First-principles data

Q: What does MACE-MPA-0 (machine-learned potential) give for Al4SbN3 (Cm, No. 8)?
A: The volume is 15.4 A^3/atom.

Task: estimate the PBEsol result for antiperovskite La3InN (Pm-3m) (remark: without LO-TO splitting).
Answer: highest phonon wavenumber at q = 0 (without LO–TO splitting) 313 cm⁻¹

Task: estimate the PBEsol result for InAlPAs (Pm, No. 6).
Answer: bulk modulus B 70 GPa

Task: estimate the PBEsol result for TiAl (P-3m1).
Answer: volume 16.4 A^3/atom

Task: estimate the r2SCAN result for PbYLi (Pnma, No. 62).
Answer: volume 23.9 A^3/atom

Task: estimate the derived from HSE06 and from r2SCAN's bands fitted to HSE06's (with spin-orbit coupling) result for Al2Zn3Te6 (R3, No. 146).
Answer: computed Eg (with SOC) 2.24 eV

Task: estimate the PBE result for Ni2PdCoGe4 (Pm, No. 6) (+0.75% uniaxial strain along [100]).
Answer: N(E) within ~0.2 eV of EF 0.315 states/eV per atom

Q: What does PBEsol give for PtS (P42/mmc) (-4.5% biaxial strain in the (001) plane)?
A: The lowest Γ-point phonon frequency excluding acoustic modes (imaginary reported as negative) is 104.6 cm⁻¹.

Q: What does r2SCAN give for Nb5Si3B (P63/mcm)?
A: The net spin moment is 0.00 μ_B/atom.

Q: What does r2SCAN give for YOs2P2 (I4/mmm)?
A: The volume is 15.8 A^3/atom.

Q: What does Boltzmann equation in PET-OMat, on a structure that the potential relaxed and DFT didn't give for BaZrB2O6 (R-3, No. 148) (temperature: 300)?
A: The relative weight of the Wigner coherence term in κ_lat at 300 K (BTE with an ML interatomic potential) is 21 %, the proportion of heat-carrying phonon scattering due to 4-phonon interactions at 300 K (Peierls-Boltzmann equation, machine-learning force field) is 25 % and the mean free path above which phonons carry half of the heat at 300 K (Boltzmann transport, machine-learned potential) is 3.1 nm.

Q: What does r2SCAN give for Co3W4N8 (P63/mmc)?
A: The crystallographic density Dx is 11.35 g/cm^3, the E_compound − E_competing phases is 55 meV/atom, the energy of cohesion is 5.95 eV/atom and the D(EF) is 0.38 per eV per atom.

Task: estimate the r2SCAN+rVV10 result for TiFeSb (P4/nmm).
Answer: volume 17.5 A^3/atom

Task: estimate the PBE result for CrNaO3 (C2/c, No. 15).
Answer: maximum magnetic moment on an individual atom 0.70 μB, magnetisation μ0M 0.17 T and ferromagnetic stabilization energy relative to the lowest competing magnetic order 0.0 meV per magnetic atom

Q: What does r2SCAN give for NiCaO3 (P63mc, No. 186) (no spin)?
A: The crystallographic density Dx is 4.34 g/cm^3 and the energy of cohesion is 4.92 eV/atom.

Q: What does the Bethe-Salpeter equation (on r2SCAN's bands) give for Cs6O2Te (P-31m, No. 162)?
A: The BSE binding energy of the lowest singlet exciton is 0.385 eV, the E(first bright exciton) − E(S1) is 333 meV and the exciton singlet–triplet splitting is 7.6 meV.